formula & space group & functional & result \\
\hline
IrTeBr & P3m1 & rev-vdW-DF2 & volume of the unit cell 76.42 Å³; number of atoms in the cell 3 \\
ReTmNa$_{2}$N$_{4}$ & Pmn2$_{1}$ & DFT-r2SCAN & volume of the unit cell 251.8 Å³; number of formula units Z 2 \\
Hg$_{5}$Au & P2$_{1}$/m & DFT-r2SCAN & volume of the unit cell 291.3 Å³; number of formula units Z 2; volume per atom 24.27 Å³ \\
PdCo$_{2}$Si$_{6}$ & P$\bar{3}$m1 & DFT-PBE & volume of the unit cell 125.4 Å³; number of formula units Z 1 \\
SnSiS$_{2}$Se$_{2}$ & C2 & DFT-PBEsol & volume of the unit cell 317.0 Å³; number of formula units Z 2; volume per atom 26.42 Å³ \\
Ta$_{2}$FeS$_{6}$ & Cm & rVV10 & volume of the unit cell (Z = 2) 338.6 Å³ \\
ZnAu$_{5}$Na & I$\bar{4}$m2 & MACE-MPA-0 (machine-learned potential) & volume of the unit cell 268.2 Å³; number of atoms in the cell 14 \\
ZnNa$_{2}$F$_{4}$ & Pbam & DFT-r2SCAN & volume of the unit cell 167.0 Å³; number of formula units Z 2 \\
LiBPbO$_{4}$ & I$\bar{4}$ & DFT-PBEsol & volume of the unit cell (Z = 2) 163.6 Å³ \\
ZnCuPdSr & R3m & DFT-r2SCAN & volume of the unit cell (hexagonal axes) 257.2 Å³; number of atoms in the cell 12 \\
Sr$_{3}$P$_{2}$As$_{4}$Cl$_{4}$ & P3m1 & rev-vdW-DF2 & volume of the unit cell 330.0 Å³; number of atoms in the cell 13; volume per atom 25.39 Å³ \\
RbO$_{3}$F & R3m & SevenNet-l3i5+D3(BJ) (machine-learned potential) & volume of the unit cell (hexagonal axes, 15 atoms) 329.6 Å³ \\
GaTh$_{2}$H$_{4}$ & I4/mcm & DFT-PBEsol & volume of the unit cell 360.2 Å³; number of atoms in the cell 28; volume per atom 12.86 Å³ \\
Ca8Co & Fm-3m & SG4 & volume of the unit cell (Z = 4) 1331 Å³; volume per atom 36.98 Å³ \\
PbPtLaLi & F$\bar{4}$3m & DFT-PBE & volume of the unit cell 352.8 Å³; number of formula units Z 4; volume per atom 22.05 Å³ \\
LiBS$_{2}$ & I$\bar{4}$2d & PET-OMat-S+D3(BJ) (machine-learned potential) & volume of the unit cell (Z = 4) 227.9 Å³; volume per atom 14.24 Å³ \\
AlLiNa$_{2}$F$_{6}$ & R$\bar{3}$ & DFT-r2SCAN & volume of the unit cell (hexagonal axes, Z = 3) 312.3 Å³ \\
ScInAlN3 & P3m1 & rSCAN & volume of the unit cell 64.53 Å³; number of atoms in the cell 6; volume per atom 10.75 Å³ \\
Sn$_{4}$SrTe$_{5}$ & I4/m & r2SCAN+rVV10 & volume of the unit cell 660.2 Å³; number of atoms in the cell 20 \\
Ti$_{3}$P & Pnma & DFT-PBEsol & volume of the unit cell 241.0 Å³; number of atoms in the cell 16; volume per atom 15.06 Å³ \\
WZ GaAs & - & Tersoff (force field) & volume of the unit cell (Z = 2) 90.30 Å³; volume per atom 22.57 Å³ \\
BaSr7Sn16 & Pm & DFT-r2SCAN & volume of the unit cell 815.8 Å³; number of formula units Z 1 \\
CaSrNI & R$\bar{3}$m & DFT-HSE06 & volume of the unit cell (hexagonal axes) 594.8 Å³; number of formula units Z 6 \\
CsCu3O2 & P-3m1 & vdW-DF3-opt2 & volume of the unit cell 121.4 Å³; number of atoms in the cell 6 \\